First-principles data

compound; symmetry; functional; remark; theoretical band gap Eg [eV]; measured
SrDy2S4; Pnma; r²SCAN; 4f levels left out; 2.18; -
Ba2 H6 Os1; Fm-3m; HSE; -; 3.11; -
θ-Ni2Si; P63/mmc; r²SCAN; -; 0.00; Ni2Si (Pnma): band gap = 0 eV (metallic, no gap)
Ge1 O4 Sc2; R-3m; SCAN; -; 2.45; -